Simulation summary

Compound; Symmetry; System; Functional; Result
NaHoIn6; P4/mmm; -; a learned potential, quasi-harmonic to first order, at constant pressure, on a structure that the potential relaxed and DFT didn't; constant-pressure heat capacity at room temperature from a machine-learning potential 205.6 J/(mol K)
RuRhSb2; Pmc2_1; element: Sb; r2SCAN, harmonic; "band-edge frequency ratio f_upper/f_lower of the first phononic bandgap calculated with r2SCAN (1 if no gap exists) 1; zero-point energy E_ZP from r2SCAN phonons 29.0 meV/atom; r2SCAN phonon entropy S_ph(298 K) 136.8 J/(mol K); average vibrational frequency of Sb (r2SCAN) 153 cm-1; antimony mean force constant ⟨F⟩ calculated with r2SCAN 185 N/m; RMS displacement of Sb along one axis at 0 K (r2SCAN) 0.0323 Å"
AgV2S4; C2/m; double counting: fixed, kelvin: 600; PBEsol+DMFT at 600 K with a fixed double counting; "magnetic-ion character at the poorer band edge in DMFT, set to 0 if gapless or if a wide band determines the gap 0.0 %; electronic heat capacity coefficient by DMFT 53.2 mJ/(mol K²)"
Cu5Be3Zn2; P4/mmm; -; PET-MAD corrected by r2SCAN, by thermodynamic integration; "melting point 953 K; heat of fusion by a potential corrected by DFT 126 kJ/mol; volume change on melting (DFT-corrected potential) 4.6 %"
MgZnMo3N5; P3m1; -; PBEsol, quasi-harmonic to first order, at constant pressure, with the electrons' part, if any; constant-pressure heat capacity at room temperature calculated with PBEsol 186 J/(mol K)
AgBe2InTe4; I-4; -; PBEsol, harmonic; "band-edge ratio f_high/f_low of the first phonon stop band (PBEsol, 1 in the absence of a gap) 2.27; ZPE (PBEsol) 34.8 meV/atom; vibrational entropy at 298 K (PBEsol) 293.6 J/(mol K); constant-volume heat capacity at 298 K (PBEsol, harmonic approximation) 180.8 J/(mol K)"
HfCu2In; Fm-3m; -; PET-OMAD-S (machine-learned potential); "minimum optical phonon frequency ω_min at the Γ point (imaginary modes negative) 133.6 cm-1; mean linear expansion coefficient α at room temperature 13.97 ppm/°C; mode-averaged Grüneisen parameter at room temperature 2.078; constant-pressure heat capacity at room temperature 98.92 J/(mol K); entropy (298.15 K) 156.36 J/(mol K)"
Pb2Si; Fm-3m; -; PET-OMAD-S (machine-learned potential); "minimum optical phonon frequency ω_min at the Γ point (imaginary modes negative) 76.36 cm-1; mean linear expansion coefficient α at room temperature 21.61 ppm/°C; mode-averaged Grüneisen parameter at room temperature 1.961; constant-pressure heat capacity at room temperature 76.29 J/(mol K); entropy (298.15 K) 157.80 J/(mol K)"